Formula & Symmetry & Method & Mean distance from the In site to its 4 nearest neighbours [Å] \\
\hline
BaPbIn₄O₈ & Pm, #6 & r2SCAN & 2.059 \\